{"formula": "La3GaSb", "sg": "#11", "xc": "r2SCAN+rVV10", "unit cell volume [Å³]": 319.0, "number of formula units Z": 2}
{"formula": "Pb3GeSe4", "sg": "#123", "xc": "DFT-r2SCAN", "unit cell volume [Å³]": 223.1, "number of formula units Z": 1}
{"formula": "C24H12B2N4S4", "sg": "P-1", "xc": "vdW-DF3-opt1", "volume of the unit cell (Z = 1) [Å³]": 537.7, "volume per atom [Å³]": 11.69}
{"formula": "fcc tin", "xc": "DFT-r2SCAN", "volume of the unit cell [Å³]": 109.6, "number of atoms in the cell": 4, "volume per atom [Å³]": 27.40}
{"formula": "Zr2Zn3Al3", "sg": "#47", "xc": "DFT-r2SCAN", "unit cell volume [Å³]": 132.9, "number of formula units Z": 1}
{"formula": "Li2CdSiO4", "sg": "#12", "xc": "PET-OMAD-S (machine-learned potential)", "unit-cell volume [Å³]": 154.0, "number of atoms in the cell": 16}
{"formula": "NiAlSb", "sg": "#216", "xc": "HISS", "volume of the conventional unit cell [Å³]": 201.5, "number of formula units Z": 4}
{"formula": "PrMnNi4", "sg": "#216", "xc": "DFT-r2SCAN", "unit cell volume (24 atoms) [Å³]": 343.9, "volume per atom [Å³]": 14.33}